Calculated properties

formula & symmetry & method & remark & result \\
\hline
EuOSb2Ti2 & P4/mmm & r²SCAN & the crystal is unstable & energy liberated by reaction with solid Al 1.09 eV per Al atom \\
BaAg2SnAs & I4mm & r2SCAN+rVV10 & - & N(EF) including spin-orbit coupling 0.25 per eV per atom \\
Pt4Tm3 & R-3 & r²SCAN & - & D(EF) 0.32 per eV per atom \\
FeMoNi & C2/m & r²SCAN & - & net magnetization 0.70 Bohr magnetons per atom \\